[r2SCAN meta-GGA] hafnium tantalum silicide HfTa3Si4 [Pmmm]: unit cell volume = 127.8 Å³, number of formula units Z = 1
[PET-MAD-S 1.6 (machine-learned potential)] GeSiO4 [P21]: unit cell volume = 174.1 Å³, number of atoms in the cell = 12
[DFT (PBEsol)] Nb4B2SnO [P-6m2]: cell volume (Z = 1) = 111.0 Å³
[PET-OMat-S (machine-learned potential)] kesterite Ag2ZnSiS4: volume of the unit cell (Z = 2) = 340.5 Å³
[PET-MAD-S 1.6+D3(BJ) (machine-learned potential)] Al2AsP [P-4m2]: unit cell volume = 85.54 Å³, number of atoms in the cell = 4
[HSE06 hybrid DFT] barium cadmium phosphide BaCd2P2 [P-3m1]: conventional cell volume = 128.6 Å³, number of atoms in the cell = 5, volume per atom = 25.71 Å³
[rev-vdW-DF2] thallium lead fluoride TlPbF3 [R3c]: unit cell volume (hexagonal axes, 30 atoms) = 605.1 Å³, volume per atom = 20.17 Å³
[r2SCAN meta-GGA] Sc-Pt compound Sc2Pt [Pnma]: unit cell volume (Z = 4) = 244.2 Å³
[HSE06+D3(BJ)] α-HgS: conventional cell volume = 137.7 Å³, number of atoms in the cell = 6
[DFT (PBEsol)] zinc molybdenum oxide ZnMoO4 [P-1]: cell volume = 517.3 Å³, number of formula units Z = 6
[r2SCAN meta-GGA] Ta-Ni-Ga compound Ta4NiGa [P4/mcc]: conventional cell volume = 193.9 Å³, number of atoms in the cell = 12, volume per atom = 16.16 Å³
[r2SCAN+rVV10] AuSb4Te7 [P-3m1]: cell volume (12 atoms) = 371.8 Å³, volume per atom = 30.98 Å³
[DFT (PBEsol)] B2 FeRh [Pm-3m]: unit-cell volume = 26.06 Å³, number of atoms in the cell = 2
[HSE06 hybrid DFT] Ti-Al compound TiAl2 [P63/mmc]: unit cell volume = 188.9 Å³, number of formula units Z = 4
[r2SCAN meta-GGA] ordered PbS0.25Se0.25Te0.5 [C2/m]: unit cell volume (16 atoms) = 500.4 Å³, volume per atom = 31.27 Å³
[r2SCAN meta-GGA] copper palladium oxide Cu3Pd4O8 [Immm]: conventional cell volume (30 atoms) = 395.7 Å³
[r2SCAN meta-GGA] CaH(NH2) [Pmmn]: unit-cell volume = 126.2 Å³, number of formula units Z = 2
[PET-MAD-S 1.6 (machine-learned potential)] Ga3Al5N7P [P3m1]: volume of the conventional unit cell = 187.2 Å³, number of atoms in the cell = 16, volume per atom = 11.70 Å³
[r2SCAN meta-GGA] Co-Ni-Zn compound Co2NiZn [Pmma]: unit cell volume = 90.32 Å³, number of atoms in the cell = 8
[DFT (PBE)] strontium tin nitride SrSnN2 [R-3m]: cell volume V (hexagonal axes) = 178.0 Å³, number of formula units Z = 3
[WC] indium gallium nitride InGa5N6 [Cm]: unit cell volume = 292.9 Å³, number of atoms in the cell = 24
[vdW-DF2] L12 Zr3Al: volume of the unit cell = 88.24 Å³, number of atoms in the cell = 4
[r2SCAN meta-GGA] KGeIO6 [P312]: unit cell volume = 132.4 Å³, number of formula units Z = 1, volume per atom = 14.71 Å³
[OFR2] C [Fd-3m]: volume of the conventional unit cell = 45.68 Å³, number of atoms in the cell = 8